Computed values

When Co2PdPtGe2 [P4mm] is calculated with r²SCAN, the n(Co 3d) per atom summed over filled states is 7.9, the normalized first moment of the occupied Co 3d projected density of states about EF is -2.21 eV, the n(Pd 4d) per atom summed over filled states is 9.3, the normalized first moment of the occupied Pd 4d projected density of states about EF is -3.58 eV, the n(Pt 5d) per atom summed over filled states is 9.0 and the normalized first moment of the occupied Pt 5d projected density of states about EF is -3.79 eV.
We ran r2SCAN+rVV10 on LuTe3 [Cmcm] and found that its n(Lu 5d) per atom summed over filled states is 2.1, its n(Lu 4f) per atom summed over filled states is 14, its normalized first moment of the occupied Lu 4f projected density of states about EF is -5.40 eV, its n(Te 5s) per atom summed over filled states is 1.8, its normalized first moment of the occupied Te 5s projected density of states about EF is -11.28 eV and its n(Te 5p) per atom summed over filled states is 4.2.
We ran r²SCAN on TiNb [Pmma] and found that its n(Ti 3d) per atom summed over filled states is 2.8, its normalized first moment of the occupied Ti 3d projected density of states about EF is -1.19 eV, its n(Nb 4d) per atom summed over filled states is 4.4 and its normalized first moment of the occupied Nb 4d projected density of states about EF is -1.60 eV.
We ran r2SCAN+rVV10 on PtB2S4O16 [P-1] and found that its n(Pt 5d) per atom summed over filled states is 8.3, its platinum 5d band centre (filled states only, valence band top at zero) is -1.13 eV, its n(B 2p) per atom summed over filled states is 0.9, its boron 2p band centre (filled states only, valence band top at zero) is -8.86 eV, its n(S 3p) per atom summed over filled states is 1.2 and its sulfur 3p band centre (filled states only, valence band top at zero) is -8.01 eV.
When TlSc(SO4)2 [P-3m1] is calculated with r²SCAN, the n(Tl 6s) per atom summed over filled states is 2.0, the thallium 6s band centre (filled states only, valence band top at zero) is -1.70 eV, the n(Tl 6p) per atom summed over filled states is 0.4, the thallium 6p band centre (filled states only, valence band top at zero) is -3.25 eV, the n(Sc 3d) per atom summed over filled states is 1.2 and the scandium 3d band centre (filled states only, valence band top at zero) is -4.13 eV.
When Mg8Zn2In [C2/m] is calculated with r²SCAN, the n(Zn 3d) per atom summed over filled states is 10, the normalized first moment of the occupied Zn 3d projected density of states about EF is -7.67 eV, the n(In 5s) per atom summed over filled states is 1.7, the normalized first moment of the occupied In 5s projected density of states about EF is -5.69 eV, the n(In 5p) per atom summed over filled states is 3.8 and the normalized first moment of the occupied In 5p projected density of states about EF is -2.47 eV.
When C7H12Cl3CuNO [P-1] is calculated with r2SCAN+rVV10, the n(C 2p) per atom summed over filled states is 2.8, the carbon 2p band centre (filled states only, valence band top at zero) is -4.86 eV, the n(O 2p) per atom summed over filled states is 5.0, the oxygen 2p band centre (filled states only, valence band top at zero) is -5.24 eV, the n(Cl 3p) per atom summed over filled states is 5.6 and the chlorine 3p band centre (filled states only, valence band top at zero) is -1.65 eV.
When ThCoSi3 [I4mm] is calculated with r²SCAN, the n(Si 3p) per atom summed over filled states is 2.6 and the normalized first moment of the occupied Si 3p projected density of states about EF is -4.08 eV.